DFT results

According to PBEsol, the (0 0 1) surface of TaO2 [P21/c] (5.1 Å film) has a γ_surf of 1.03 J m⁻².